Simulation summary

With HSEsol+SOC, we obtain for InGa3Sb4 (Pmm2) a calculated band gap of 0.16 eV. In experiments on Ga0.75In0.25Sb (alloy, F-43m), the band gap is 0.5 eV (polycrystal, 300 K, electrical and optical).